Simulation summary

According to DFT (PBEsol), ordered Hf0.5Zr0.5Fe2 (space group P-3m1) has a conventional cell volume (12 atoms) of 163.8 Å³.